First-principles data

| compound | space group | method | remark | result |
|---|---|---|---|---|
| Zr$_5$SiN$_8$ | I-4 | PBE | - | cell volume 380.8 Å³; number of formula units Z 2 |
| C$_{15}$H$_{10}$KNO$_5$ | P2$_1$ | r2SCAN+rVV10 | - | volume of the unit cell 616.3 Å³; number of atoms in the cell 64; volume per atom 9.630 Å³ |
| Ta8Sn | I4/mmm | r2SCAN | - | unit-cell volume (18 atoms) 331.7 Å³; volume per atom 18.43 Å³ |
| MoWO$_6$ | Pc | r2SCAN+U | - | unit cell volume 210.7 Å³; number of formula units Z 2 |
| RuTlRb$_2$F$_6$ | Fm-3m | PBEsol | - | conventional cell volume 751.7 Å³; number of formula units Z 4 |
| LiMgBO3 | C2/c | r2SCAN | - | volume of the conventional unit cell 451.2 Å³; number of formula units Z 8; volume per atom 9.400 Å³ |
| Mo$_{10}$W$_4$NbTa | P4/mmm | PET-OMAD-S (machine-learned potential) | - | volume of the unit cell 250.5 Å³; number of formula units Z 1 |
| PbTiBa$_2$O$_6$ | Amm2 | MACE-MPA-0 (machine-learned potential) | - | cell volume V (Z = 2) 305.7 Å³ |
| LaCaSe$_2$ | R-3m | PBEsol | - | conventional cell volume (hexagonal axes, Z = 3) 314.0 Å³; volume per atom 26.16 Å³ |
| GaB2NP2 | P3m1 | SevenNet-0 (machine-learned potential) | - | conventional cell volume 72.28 Å³; number of atoms in the cell 6 |
| BaSn5 | P6/mmm | PBE+D3 | - | volume of the conventional unit cell (Z = 1) 175.6 Å³ |
| YMnIr₂Al | I-4m2, no. 119 | r2SCAN+rVV10 | not the ground state | unit cell volume (Z = 2) 177.9 Å³ |
| GaRu$_3$ | P6$_3$/mmc | HISS | - | unit cell volume (Z = 2) 106.8 Å³ |
| HgPd$_7$ | Fm-3m | HSE06 | - | unit cell volume (32 atoms) 496.5 Å³ |
| KCrSe2 | R-3m | MACE-MPA-0 (machine-learned potential) | - | volume of the unit cell (hexagonal axes) 285.8 Å³; number of formula units Z 3 |
| GdAu2Pb | Fm-3m | HSE06 | - | volume of the conventional unit cell (16 atoms) 365.1 Å³ |